Calculated properties

HSE06 gives Al migration by the interstitial mechanism in Si2N2O (orthorhombic, charge +3) (remark: this method missed its lab check) an energy barrier to migration along [0 0 1] of 0.83 eV.

PBEsol gives Hf2N2Se in P63/mmc a Debye temperature from elastic constants of 368.5 K.

r2SCAN predicts that Ba5In3 in P4/ncc, No. 130 has an enthalpy of formation of -0.5 eV/atom.

r2SCAN gives RbAu4In2 in I4/mcm, No. 140 an optical reflectivity R at 450 nm of 54 %, an optical reflectivity R at 550 nm of 56 %, an optical reflectivity R at 633 nm of 50 % and an optical reflectivity R at 650 nm of 53 %.

r2SCAN+rVV10 predicts that Cs5Nb2S4Cl9 in Immm, No. 71 has an energy above the convex hull of 0.0 meV atom⁻¹, an atomisation energy per atom of 3.92 eV/atom and a density ρ of 3.58 g cm⁻³.

r2SCAN+rVV10 predicts that BeO (10-10) [P63mc] on CsF (100) [Fm-3m] has a work of interfacial separation of 0.785 J m⁻², a shortest interfacial contact distance of 1.59 angstrom and an interface dipole Δ of 2.88 eV.

PBEsol gives CdNi2AuN in P4/mmm, No. 123 an average volume per atom of 13 Å³ per atom.

r2SCAN predicts that YZr5O12 in P1 has an electron effective mass for density of states calculations of 5.7 m₀, a conduction band effective density of states Nc at 300 K of 3.4e+20 cm⁻³, an energy difference from the first conduction band to the next with the same spin of 3.27 eV, an energy separation to the opposite-spin conduction band minimum of 3.35 eV, a hole mass of 4.0 m₀ and a density-of-states mass md* for holes of 3.0 m₀.

MACE-MPA-0 (machine-learned potential) gives Nb4Ru3Mo2 in P-3m1, No. 164 a wavenumber of the lowest-lying optical phonon at the Brillouin zone centre (negative if imaginary) of 107.2 cm-1.

r2SCAN gives Sc2FeAu in P4/mmm, No. 123 a Sc-projected spin moment magnitude from a calculation with spin-orbit coupling of 0.32 μB, a Fe-projected spin moment magnitude from a calculation with spin-orbit coupling of 2.27 μB and a total spin magnetization with SOC of 1.04 μB per formula unit.

r2SCAN with spin–orbit coupling predicts that AgCrSe2 in R-3m, No. 166 has an orbital magnetic moment of selenium with spins along the a axis of 0.002 μB.

HSE06 predicts that a (010) slab of CsHg5Cl11 in C2/m, No. 12 (terminated by 2 Cl, with 2 Hg beneath, from the bulk band edges) has a surface IP of 8.1 eV.